Simulation summary

According to r2SCAN+rVV10, monoclinic Ca4S3Cl2 (space group C2/m, no. 12) has an energy of formation of -2.5 eV/atom.
At the rVV10 level, monoclinic C2H9N4O4As (space group Cc, no. 9) shows an energy of formation of -0.6 eV/atom.
At the PET-OMat-S (machine-learned potential) level, orthorhombic La-Ta-Nb-Ir compound La2TaNb3Ir4 (space group C222, no. 21) shows an energy of formation of -0.6 eV/atom.
According to r2SCAN+rVV10, trigonal cesium sodium lead fluoride (CsNaPbF6) (space group P312, no. 149) has an energy of formation of -2.6 eV/atom.
At the AM05 level, orthorhombic lanthanum nickel gallium silicide (La2NiGaSi2) (space group Imm2, no. 44) (remark: doubtful: it includes the strain energy of another functional's geometry) shows an energy of formation of -0.7 eV/atom.
According to optPBE-vdW, monoclinic Ru-Rh-Pt compound RuRh2Pt6 (space group C2/m, no. 12) (remark: doubtful: it includes the strain energy of another functional's geometry) has an energy of formation of 0.0 eV/atom.
According to MACE-MPA-0 (machine-learned potential), tetragonal SrSiP (space group P4/nmm, no. 129) has an energy of formation of -0.6 eV/atom.
According to r2SCAN, tetragonal magnesium gallium nitride (MgGaN) (space group P4/nmm, no. 129) has an energy of formation of -0.6 eV/atom.
At the PBEsol level, trigonal magnesium cadmium zinc sulfide (MgCd4ZnS6) (space group P3m1, no. 156) shows an energy of formation of -0.8 eV/atom.
At the r2SCAN+rVV10 level, BaSrS2 (space group P63/mmc) shows an energy of formation of -2.4 eV/atom.
At the r2SCAN+D3 level, orthorhombic Ba3GeS5 (space group Pnma, no. 62) shows an energy of formation of -1.9 eV/atom.
According to r2SCAN+rVV10, rhombohedral calcium palladium oxide (CaPd3O7) (space group R-3, no. 148) has an energy of formation of -1.0 eV/atom.
According to r2SCAN, orthorhombic Sc-Zn-Ga compound ScZn2Ga (space group Pnma, no. 62) has an energy of formation of -0.5 eV/atom.
According to r2SCAN, hexagonal Ti-Zn-Bi compound Ti6ZnBi2 (space group P-62m, no. 189) has an energy of formation of -0.2 eV/atom.
According to r2SCAN+rVV10, tetragonal radium protactinium sulfide (RaPa2S5) (space group I4/mcm, no. 140) has an energy of formation of -2.1 eV/atom.
At the PET-OMat-S (machine-learned potential) level, rhombohedral iron iridium silicide (FeIr4Si2) (space group R-3m, no. 166) shows an energy of formation of -0.4 eV/atom.